ErAu/ZnO(0001) interface by r2SCAN with HSE06 band edges (remark: this method failed its lab check; 4f levels left out) -> electron injection barrier 0.36 eV, hole injection barrier 2.14 eV
P63/mmc Hf3Al3C5(0001) on P-6m2 GaSe(0001) by r2SCAN+rVV10 with HSE06 band edges (remark: this method failed a lab check: a barrier's change between two metals on one substrate) -> electron injection barrier 0.583 eV, hole injection barrier 1.20 eV